DFT results

cubic MoWV2 (Fm-3m, #225) | r2SCAN, for the best-conducting or the mean polarisation (remark: above a zero of ε1 at 1.95 eV that is too damped to count) | lowest plasmon energy (best-conducting or mean polarization): 11.35 eV
rhombohedral V6SnO12 (R-3, #148) | r2SCAN, for the best-conducting or the mean polarisation (remark: above a zero of ε1 at 0.71 eV that is too damped to count) | lowest plasmon energy (best-conducting or mean polarization): 11.09 eV